Simulation summary

crystal  space group  method  tuned short-range Fock exchange fraction α [%]  ⟨r²⟩ − ⟨r⟩² of the Wannier function used for tuning [Å²]
BaPdSnS4  I4/mcm  an optimally tuned hybrid (PBE-based)  27.7  2.22
chalcopyrite AlAgTe₂  -  an optimally tuned hybrid (PBE-based)  34.7  3.10